DFT results

Compound	Space group	System	Functional	Logarithmic average phonon frequency ω_log in r2SCAN, including any spin-orbit correction [meV]	Defect-free London length λL calculated with r2SCAN, including the spin-orbit correction if any [nm]	Intrinsic coherence length ξ0 (r²SCAN, SOC-corrected where applicable) [nm]	Spread of the SC gap Δ(k) over the FS (r2SCAN, incl. any SOC correction) [%]	λep⟨(ħω)²⟩ in r²SCAN, including any correction for spin–orbit coupling [meV²]
antifluorite Be2B	Fm-3m	spin-orbit: if heavy	r2SCAN	57.6	27	100	9	2314